Simulation summary

Calculations on Au(111) on ZrO2(101) (tetragonal zirconia structure) with r²SCAN+rVV10 with HSE06 band edges yield an electron barrier of 2.36 eV. Experiment gives Au on ZrO2 a Schottky barrier for electrons of 3.5 eV (ALD film on (100) Si, internal photoemission). With r²SCAN+rVV10 with HSE06 band edges, we obtain for Ir (100) (Fm-3m) on HfSe2 (0001) (P-3m1) (remark: this method failed a lab check: a barrier's change between two metals on one substrate) an electron barrier of 0.28 eV and a hole barrier of 0.72 eV. With r²SCAN with hybrid band edges, we obtain for a 4H-SiC channel with an a-Hf0.7Sr0.3O1.7 dielectric (remark: a learned potential made the glass; this method failed a lab check: barrier for electrons) an electron barrier of 0.411 eV. With r²SCAN with hybrid band edges, we obtain for a 1L MoS2 channel with an a-SiO1.71N0.19 dielectric (remark: a learned potential made the glass; this method failed its lab check) an electron barrier of 3.28 eV and a hole barrier of 3.178 eV. Calculations on YRh2 on diamond(001) with r²SCAN with HSE06 band edges (remark: this method failed its lab check) yield an electron barrier of 3.94 eV and a hole barrier of 1.36 eV. Calculations on the MoSi2/Si (110) metal-semiconductor junction, with interfacial Er with r²SCAN with HSE06 band edges (remark: this method failed its lab check; 4f levels left out) yield an electron barrier of 0.36 eV and a hole barrier of 0.76 eV. With r²SCAN+rVV10 with HSE06 band edges, we obtain for Cmcm Nb2B3(010) on Cmcm InBr(010) (remark: this method failed a lab check: a barrier's change between two metals on one substrate) an electron barrier of -0.21 eV and a hole barrier of 1.52 eV. Calculations on Cu (111) (Fm-3m) on SmSI (0001) (R-3m) with r²SCAN+rVV10 with HSE06 band edges (remark: this method failed a lab check: a barrier's change between two metals on one substrate; 4f levels left out) yield an electron barrier of 0.435 eV and a hole barrier of 2.74 eV. Calculations on the CoSi2/BAs (001) metal-semiconductor junction with r²SCAN with HSE06 band edges (remark: this method failed a lab check: a barrier's change between two contacts on one III–V crystal; this method failed a lab check: a barrier's change between two nitrides or other such compounds on Si or Ge) yield an electron barrier of 1.62 eV and a hole barrier of 0.14 eV. With r²SCAN+rVV10 with HSE06 band edges, we obtain for Bi (01-12) (R-3m) on YN (100) (Fm-3m) (remark: this method failed a lab check: a barrier's change between two metals on one substrate) an electron barrier of 0.300 eV and a hole barrier of 0.765 eV. With r²SCAN+rVV10 with HSE06 band edges, we obtain for Sb (0001) in contact with scheelite-type SrMoO4 (001) an electron barrier of 1.36 eV. Calculations on YB12 on H-terminated diamond(111) with r²SCAN with HSE06 band edges (remark: this method failed its lab check) yield an electron barrier of 4.70 eV and a hole barrier of 0.59 eV.